BaAl2ZrO6 (space group P4/mmm) (at 20 GPa) was studied in HSE06@PBE, where its calculated direct gap E_g,dir equals 4.125 eV.